With RPBE, we obtain for K$_4$Si$_{23}$ clathrate a formation energy of 0.01 eV/atom.
With DFT-r2SCAN, we obtain for orthorhombic Ti$_4$VAl$_3$ [Pmma, #51] an average partial charge on titanium by Bader partitioning of 0.74 e, an average partial charge on vanadium by Bader partitioning of -0.33 e and an average partial charge on aluminum by Bader partitioning of -0.88 e.
With DFT-r2SCAN, we obtain for Cs2RaAm2O7 [I4/mmm] a net magnetization of 0.00 Bohr magnetons per atom.
Calculations on GeSi5C5Sn [P3m1] with PET-MAD-S 1.6 (machine-learned potential) yield a lowest zone-centre optic mode frequency (negative when imaginary) of 80.13 cm⁻¹.
With r2SCAN+SOC, we obtain for holes in monoclinic Cu$_2$Al$_2$TeSe$_3$ [C2, #5] a S (300 K, doping 1e+18 cm⁻³) of 476 μV K⁻¹, a S (300 K, doping 1e+19 cm⁻³) of 287 μV K⁻¹, a S (300 K, doping 1e+20 cm⁻³) of 148 μV K⁻¹ and a S (300 K, doping 1e+21 cm⁻³) of 79 μV K⁻¹.
With DFT (LDA), we obtain for Co3AgC [Pm-3m] a formation energy of 0.20 eV/atom.
With r2SCAN+rVV10, we obtain for orthorhombic Sr$_3$CaS$_4$ [Cmmm, #65] (evaluated at temperature T = 600 K) a lattice thermal conductivity κ$_L$ in the a direction of 4.0 W m-1 K-1, a b-axis lattice thermal conductivity of 3.7 W m-1 K-1 and a κ$_{ph}$ ∥ c of 4.8 W m-1 K-1.
Calculations on LiTaSiO5 [P21/c] with DFT-r2SCAN yield a 5d orbital population per Ta atom (occupied states) of 2.3, an occupied Ta 5d band centre relative to the VBM of -3.78 eV, a 3p orbital population per Si atom (occupied states) of 0.8, an occupied Si 3p band centre relative to the VBM of -4.12 eV, a 2p orbital population per O atom (occupied states) of 5.1 and an occupied O 2p band centre relative to the VBM of -2.45 eV.
Calculations on orthorhombic SrIrO$_4$ [Cmc2$_1$, #36] with DFT-r2SCAN yield a density of states effective mass for electrons of 1.8 m₀, an effective density of states at the conduction band edge at 300 K of 6.1e+19 cm⁻³, an energy distance to the next-lowest conduction band with the same spin orientation of 0.00 eV, a m$_h$ of 2.4 m₀, a DOS effective mass m*$_{DOS}$ (holes) of 7.1 m₀ and a hole effective density of states (Nv) at 300 K of 4.8e+20 cm⁻³.
Calculations on hexagonal MoMnSi [P$\bar{6}$2m, #189] with r2SCAN+SOC yield an orbital moment μ$_L$ of Mo with magnetisation parallel to [210] of 0.001 Bohr magnetons and a local orbital moment on Mo for spin quantisation along the c axis of 0.002 Bohr magnetons.
With rev-vdW-DF2, we obtain for trigonal SnTaS$_2$Te$_2$ [P3m1, #156] an electronic DOS in a window of about ±0.2 eV centered on the Fermi energy of 0.701 states/eV per atom.
Calculations on rhombohedral cesium germanium iodide with revTPSS yield a calculated E$_g$^dir of 0.93 eV. Experiment gives it a band gap of 1.53 eV.
Calculations on Li2AlB2 [R-3m] with r2SCAN+rVV10 yield a net magnetization of 0.00 Bohr magnetons per atom.
With r2SCAN+rVV10, we obtain for the (100) surface of Sr3As4 [Fdd2] (ending in 2 As over 3 Sr) an E$_{SS}$ − E$_V$ (filled surface states) of 0.43 eV and a mean of the two principal surface stresses (tension positive) of -0.9 N/m.
With DFT-r2SCAN, we obtain for tetragonal Fe$_2$NiIr [I4/mmm, #139] an optical dielectric constant (real part, 633 nm) of 2.6 and an imaginary permittivity ε″ at 633 nm of 51.
With DFT-r2SCAN, we obtain for Hf3GeO8 [I-42m] a 2p orbital population per O atom (occupied states) of 5.0 and an occupied O 2p band centre relative to the VBM of -2.48 eV.